Calculations on Ba3Ge2Sb2 in Immm, #71 with r2SCAN+rVV10 yield a volume of 35.0 A^3/atom.
Calculations on Ti2Ta in Cmcm with HSEsol+SOC yield a theoretical VBM–CBM gap of 0.00 eV.
With DFT (r2SCAN), we obtain for Sr2MgNi4Sn3 in P-4m2, #115 a principal EFG component Vzz at the Sr site of 1.39 ×10²¹ V/m², an EFG asymmetry parameter η at the Sr site of 0.60, an absolute value of eQV_zz/h at the strontium nucleus of 10.2 MHz, a highest nuclear quadrupole resonance frequency of strontium of 1.66 MHz, a principal EFG component Vzz at the Mg site of 1.01 ×10²¹ V/m² and an EFG asymmetry parameter η at the Mg site of 0.00.
Calculations on BaSr4Mg in P4/mmm with DFT (r2SCAN) yield a reflectance (λ = 450 nm) of 50 %, a reflectance (λ = 550 nm) of 59 %, a reflectance (λ = 633 nm) of 64 % and a reflectance (λ = 650 nm) of 63 %.